Task: estimate the r2SCAN, Reuss's bound at 300 K result for Al4CuPtNa2Ge2 (I4/mmm).
Answer: Reuss bulk modulus KR at room temperature (r2SCAN) 49.2 GPa